Calculated properties

crystal, space group, case, functional, remark, result, experiment
TaCd8Zn7Si16P32, #82, -, r²SCANh, -, heat of formation -0.3 eV per atom, -
FeCo5Ga4, #123, -, r²SCAN, -, mean atomic volume 12 A^3/atom, -
Ba2ReO5, Pnma, -, HSE, -, theoretical smallest valence-to-conduction band separation at the same k-point 1.40 eV, -
C8H7F3O, #19, -, r²SCAN+rVV10, -, electron effective mass 2.80 m_0, -
VNi12As3, #123, -, r²SCAN, -, nearest-neighbour spacing d(Ni–Ni) 2.46 Å; nearest-neighbour V–Ni distance 2.46 Å; nearest-neighbour Ni–As distance 2.50 Å, -
Pd6Ag5Sn, #10, -, r²SCAN, -, net spin moment 0.0 μ_B/atom, -
W5Si3(110)/SrCl2(110) stack, -, -, r²SCAN+rVV10 with HSE06 band edges, this method failed a lab check: a barrier's change between two metals on one substrate, Schottky barrier Φn 2.17 eV; Schottky barrier Φp 4.48 eV, -
Ba2HgAsBi, #36, -, r²SCAN, without LO-TO splitting, highest-frequency Γ mode without LO–TO splitting 147 cm⁻¹, -
Am2Ta2O7, #227, -, r²SCAN, -, EFG Vzz (Ta) 8.69 ×10²¹ V/m²; Ta-site field-gradient asymmetry parameter 0.00; magnitude of CQ(Ta) 666 MHz; position of the highest-frequency peak in the tantalum NQR spectrum 143 MHz, -
NbMnFe2Sn8, #89, -, r²SCAN+rVV10, -, maximum atomic magnetic moment μ_max 3.66 Bohr magnetons; magnetization 0.34 T; absolute value of the spin polarization at EF 15 %; E(lowest non-FM order) − E(FM) 14 meV per magnetic atom, -
2H-VSe2, -, -, r²SCAN+D4, -, maximum atomic magnetic moment μ_max 1.05 Bohr magnetons; magnetization 0.00 T; E(lowest non-FM order) − E(FM) -2 meV per magnetic atom, -
CsIn5S8, #12, -, r²SCAN, -, dE_g/dP 63.1 meV/GPa; theoretical derivative of the band gap with respect to ln V -2.78 eV; theoretical direct-gap volume deformation potential aV -3.65 eV; bulk modulus under hydrostatic loading 44.1 GPa, -
Hf6Si2P, P-62m, -, r²SCAN, -, elastic constant C11 276 GPa; elastic constant C12 83.4 GPa; elastic constant C13 106 GPa; elastic constant C33 222 GPa; elastic constant C44 109 GPa, -
TiRhIrGa, F-43m, -, r²SCAN, -, DOS at EF 0.44 per eV per atom, -
VO2, #87, -, r²SCAN+U, -, heat of formation -2.4 eV per atom, "V2O4 (P21/c): formation enthalpy = -342 kcal/mol, or -2.47 eV/atom (298 K)"
Pb0.867Zn0.133Te, #225, random alloy, HSE, -, theoretical band gap Eg 1.3 eV, -